monoclinic NaGd₂Te₃ (space group C2/m) | DFT (r2SCAN) | cell volume V (Z = 4): 744.7 Å³
orthorhombic Cd₄SeTe₃ (space group Cmmm) | PET-MAD-S 1.6 (machine-learned potential) | unit cell volume: 430.3 Å³ | number of formula units Z: 2
Ga2PAs (space group Cm) | DFT (PBE) | cell volume: 355.6 Å³ | number of atoms in the cell: 16
rhombohedral InGaPAs (space group R3m) | revPBE | unit cell volume (hexagonal axes, 12 atoms): 308.3 Å³
K2BaHf2S6 (space group C2/m) | DFT (r2SCAN) | cell volume (22 atoms): 616.7 Å³
Ba (space group Im-3m) | optB86b-vdW | unit cell volume: 116.8 Å³ | number of atoms in the cell: 2
rhombohedral Li₈WO₆ (space group R3̄) | PET-OMat-S (machine-learned potential) | unit cell volume (hexagonal axes): 400.8 Å³ | number of atoms in the cell: 45 | volume per atom: 8.906 Å³
rhombohedral Al₄BNP₄ (space group R3m) | DFT (r2SCAN) | volume of the unit cell (hexagonal axes, Z = 3): 495.5 Å³
(NO2)2(S3O10) (space group Cc) | r2SCAN+rVV10 | conventional cell volume (Z = 4): 995.6 Å³
BaTeS2 (space group P4mm) | DFT (PBEsol) | volume of the conventional unit cell (Z = 1): 108.9 Å³
Mn2V3AlS8 (space group R-3m) | PET-OMat-S (machine-learned potential) | cell volume V (hexagonal axes, 42 atoms): 781.2 Å³
hexagonal Ta₃IrGa₅ (space group P6̄2m) | DFT (r2SCAN) | volume of the unit cell (Z = 1): 141.6 Å³
cubic Mg₂ScPd (space group F4̄3m) | DFT (r2SCAN) | conventional cell volume (16 atoms): 300.8 Å³ | volume per atom: 18.80 Å³
triclinic CdBeAl₂Se₅ (space group P1) | r2SCAN+rVV10 | cell volume (Z = 1): 211.2 Å³
cubic PdTe₂ (space group Pa3̄) | DFT (PBE) | unit cell volume: 297.2 Å³ | number of formula units Z: 4
monoclinic TiAu₂ (space group P2/m) | DFT (PBEsol) | unit-cell volume: 100.4 Å³ | number of formula units Z: 2
hexagonal Ag₁₂Al₅Zn (space group P6̄2m) | DFT (PBEsol) | conventional cell volume (Z = 1): 287.8 Å³ | volume per atom: 15.99 Å³
Ni2InSb (space group P-6m2) | hybrid DFT (HSE06) | cell volume V (Z = 1): 67.87 Å³
monoclinic Cs₂Zn₂SnTe₄ (space group C2/m) | MS0 | unit cell volume (Z = 2): 654.4 Å³ | volume per atom: 36.36 Å³
orthorhombic LaTiO₃ (space group Pnma) | MACE-MPA-0 (machine-learned potential) | unit cell volume: 250.4 Å³ | number of formula units Z: 4
tetragonal AgCuAl₂Se₄ (space group I4̄2m) | DFT (r2SCAN) | unit cell volume: 368.1 Å³ | number of atoms in the cell: 16 | volume per atom: 23.00 Å³
CuAsTeSe (space group P21/m) | r2SCAN+rVV10 | conventional cell volume (8 atoms): 198.9 Å³
K2NiF4-type Sr₂MnO₄ | SevenNet-l3i5 (machine-learned potential) | cell volume V (Z = 2): 187.6 Å³
monoclinic GeIBr₂ (space group C2/m) | optB88-vdW | cell volume V: 610.4 Å³ | number of atoms in the cell: 16